r2SCAN predicts that Al8Cu4SiY (I4/mmm, No. 139) has an energy above hull of 0.0 meV/atom, a cohesive energy of 4.14 eV/atom, a states at Fermi level of 0.22 per eV per atom, an unenhanced Sommerfeld coefficient of 7.4 mJ/(mol K²) and a density of 4.30 g/cm³.
r2SCAN gives Ag2F8P (P-3m1, No. 164) an energy above hull of 78 meV/atom, a cohesive energy of 3.54 eV/atom, a states at Fermi level of 0.08 per eV per atom, an unenhanced Sommerfeld coefficient of 2.1 mJ/(mol K²) and a density of 4.32 g/cm³.
r2SCAN gives HTl2Zr6 (Fm-3m, No. 225) an energy above hull of 8 meV/atom, a cohesive energy of 4.76 eV/atom, a states at Fermi level of 0.49 per eV per atom, an unenhanced Sommerfeld coefficient of 10.44 mJ/(mol K²), a density of 8.81 g/cm³ and a formation energy with spin-orbit coupling of -0.269 eV/atom.
r2SCAN gives Fe4HfY (F-43m, No. 216) an energy above hull of 55 meV/atom, a cohesive energy of 4.94 eV/atom, a states at Fermi level of 0.31 per eV per atom, an unenhanced Sommerfeld coefficient of 4.38 mJ/(mol K²), a density of 8.77 g/cm³ and a formation energy with spin-orbit coupling of -0.083 eV/atom.
r2SCAN gives CuPd3Zn (Cmcm, No. 63) an energy above hull of 5 meV/atom, a cohesive energy of 3.87 eV/atom, a states at Fermi level of 0.30 per eV per atom, an unenhanced Sommerfeld coefficient of 3.60 mJ/(mol K²) and a density of 10.76 g/cm³.
r2SCAN predicts that Rh3PdPt12 (P4/mmm) has an energy above hull of 6 meV/atom, a cohesive energy of 5.56 eV/atom, a states at Fermi level of 1.27 per eV per atom, an unenhanced Sommerfeld coefficient of 48.0 mJ/(mol K²) and a density of 19.04 g/cm³.
r2SCAN gives NbRhV2 (Ama2, No. 40) an energy above hull of 48 meV/atom, a cohesive energy of 5.60 eV/atom, a states at Fermi level of 0.57 per eV per atom, an unenhanced Sommerfeld coefficient of 5.36 mJ/(mol K²) and a density of 8.43 g/cm³.
r2SCAN gives GaMoTaTi (P4mm, No. 99) an energy above hull of 36 meV/atom, a cohesive energy of 5.62 eV/atom, a states at Fermi level of 0.36 per eV per atom, an unenhanced Sommerfeld coefficient of 3.36 mJ/(mol K²), a density of 10.16 g/cm³ and a formation energy with spin-orbit coupling of -0.343 eV/atom.
r2SCAN gives LiAu2Zn2 (C2/m) an energy above hull of 4 meV/atom, a cohesive energy of 2.64 eV/atom, a states at Fermi level of 0.25 per eV per atom, an unenhanced Sommerfeld coefficient of 2.90 mJ/(mol K²), a density of 11.69 g/cm³ and a formation energy with spin-orbit coupling of -0.382 eV/atom.
r2SCAN gives AsGe2S3Sc6 (C2/m, No. 12) an energy above hull of 12 meV/atom, a cohesive energy of 5.29 eV/atom, a states at Fermi level of 0.20 per eV per atom, an unenhanced Sommerfeld coefficient of 5.8 mJ/(mol K²) and a density of 4.18 g/cm³.
r2SCAN gives BiMg6Pd5 (Immm, No. 71) an energy above hull of 65 meV/atom, a cohesive energy of 3.33 eV/atom, a states at Fermi level of 0.29 per eV per atom, an unenhanced Sommerfeld coefficient of 8.3 mJ/(mol K²), a density of 7.14 g/cm³ and a formation energy with spin-orbit coupling of -0.568 eV/atom.
r2SCAN predicts that ScIr6Ga5 (Cmmm) has an energy above hull of 8 meV/atom, a cohesive energy of 5.67 eV/atom, a states at Fermi level of 0.30 per eV per atom, an unenhanced Sommerfeld coefficient of 8.5 mJ/(mol K²), a density of 15.06 g/cm³ and a formation energy with spin-orbit coupling of -0.562 eV/atom.
r2SCAN gives HfN4NbZr2 (P2/m, No. 10) an energy above hull of 79 meV/atom, a cohesive energy of 7.14 eV/atom, a states at Fermi level of 0.37 per eV per atom, an unenhanced Sommerfeld coefficient of 6.96 mJ/(mol K²), a density of 9.12 g/cm³ and a formation energy with spin-orbit coupling of -1.727 eV/atom.
r2SCAN gives Cu3Si2Sr2 (C2/m, No. 12) an energy above hull of 127 meV/atom, a cohesive energy of 3.76 eV/atom, a states at Fermi level of 0.42 per eV per atom, an unenhanced Sommerfeld coefficient of 6.93 mJ/(mol K²) and a density of 5.13 g/cm³.
r2SCAN predicts that Ir5TiY4 (P4/mmm, No. 123) has an energy above hull of 90 meV/atom, a cohesive energy of 6.52 eV/atom, a states at Fermi level of 0.36 per eV per atom, an unenhanced Sommerfeld coefficient of 8.5 mJ/(mol K²), a density of 12.03 g/cm³ and a formation energy with spin-orbit coupling of -0.823 eV/atom.
r2SCAN predicts that NbPd6Te (P4/mmm) has an energy above hull of 49 meV/atom, a cohesive energy of 4.49 eV/atom, a states at Fermi level of 0.45 per eV per atom, an unenhanced Sommerfeld coefficient of 8.48 mJ/(mol K²), a density of 11.02 g/cm³ and a formation energy with spin-orbit coupling of -0.326 eV/atom.
r2SCAN predicts that Cu10ScSr (Pmmm, No. 47) has an energy above hull of 24 meV/atom, a cohesive energy of 3.82 eV/atom, a states at Fermi level of 0.49 per eV per atom, an unenhanced Sommerfeld coefficient of 14.0 mJ/(mol K²) and a density of 7.26 g/cm³.
r2SCAN predicts that Mg2Mn12P7 (P-6, No. 174) has an energy above hull of 30 meV/atom, a cohesive energy of 3.69 eV/atom, a states at Fermi level of 0.31 per eV per atom, an unenhanced Sommerfeld coefficient of 15.3 mJ/(mol K²) and a density of 5.50 g/cm³.
r2SCAN gives CuPd4Sc5 (P4/mmm, No. 123) an energy above hull of 0.0 meV/atom, a cohesive energy of 4.82 eV/atom, a states at Fermi level of 0.63 per eV per atom, an unenhanced Sommerfeld coefficient of 14.8 mJ/(mol K²) and a density of 6.70 g/cm³.
r2SCAN gives As4CuLa2Rh3 (P-4m2, No. 115) an energy above hull of 26 meV/atom, a cohesive energy of 4.94 eV/atom, a states at Fermi level of 0.42 per eV per atom, an unenhanced Sommerfeld coefficient of 10.0 mJ/(mol K²) and a density of 8.46 g/cm³.
r2SCAN+rVV10 gives Ba2AlSbAs (P21/m) an energy above hull of 121 meV/atom, a cohesive energy of 3.83 eV/atom, a states at Fermi level of 0.36 per eV per atom, an unenhanced Sommerfeld coefficient of 4.25 mJ/(mol K²), a density of 4.73 g/cm³ and a formation energy with spin-orbit coupling of -1.017 eV/atom.
r2SCAN predicts that As2CrV (Pmc21, No. 26) has an energy above hull of 0.0 meV/atom, a cohesive energy of 4.01 eV/atom, a states at Fermi level of 0.11 per eV per atom, an unenhanced Sommerfeld coefficient of 1.08 mJ/(mol K²) and a density of 6.41 g/cm³.
r2SCAN predicts that NpSi3 (Pm-3m, No. 221) has an energy above hull of 113 meV/atom, a cohesive energy of 4.89 eV/atom, a states at Fermi level of 0.48 per eV per atom, an unenhanced Sommerfeld coefficient of 4.56 mJ/(mol K²), a density of 8.24 g/cm³ and a formation energy with spin-orbit coupling of -0.307 eV/atom.
r2SCAN gives RhAl3 (P63/mmc) an energy above hull of 5 meV/atom, a cohesive energy of 4.75 eV/atom, a states at Fermi level of 0.17 per eV per atom, an unenhanced Sommerfeld coefficient of 1.56 mJ/(mol K²) and a density of 5.03 g/cm³.